Simulation summary

Q: What does DFT (r2SCAN) give for Ti$_{2}$CrIr (Fm-3m)?
A: The elastic constant (C11) is 319 GPa, the elastic constant (C12) is 123 GPa and the elastic constant (C44) is 79.2 GPa.

Q: What does r2SCAN+rVV10 give for TlCa3I8 (R-3m)?
A: The states at Fermi level with spin-orbit coupling is 0.35 per eV per atom.

Task: estimate the G0W0+BSE result for Ca$_{2}$GeF$_{8}$ (C2/m) (using the Sr$_{2}$GeF$_{8}$ cell parameters).
Answer: binding energy of the lowest direct exciton 2.393 eV, energy of the lowest bright exciton 7.415 eV and refractive index at 589 nm with excitons 1.454

Q: What does DFT (r2SCAN) give for La2Cu2O5 (P-1)?
A: The net moment is 0.00 μB/atom.

Q: What does PBEsol on HSE06 bands give for mobile electrons in Zn$_{4}$SeS$_{3}$ (P-43m)?
A: The density of states mass of all valleys at 300 K is 0.19 m_e, the effective density of states at 300 K is 0.21 ×10¹⁹ per cm³, the modelled Seebeck coefficient at 1e18 per cm3 at 300 K is -240 μV/K, the modelled highest power factor at 300 K is 4.4 μW/(cm K²), the electronic permittivity is 5.40 and the static permittivity is 8.6.

Task: estimate the DFT (r2SCAN) result for lithium strontium hexafluoroaluminate (LiSAF).
Answer: energy of formation -3.88 eV/atom

Q: What does DFT (r2SCAN) give for the (001) surface of Cr5Se8 (C2/m) (ending in half a plane of Se over Cr)?
A: The tensile surface stress averaged over directions is 0.0 N/m.

Q: What does r2SCAN+D3(BJ)-ATM give for a (110)-oriented surface of Rb$_{2}$TaF$_{2}$Br$_{4}$ (C2/m) (film 17.8 angstroms in thickness)?
A: The work function is 3.66 eV.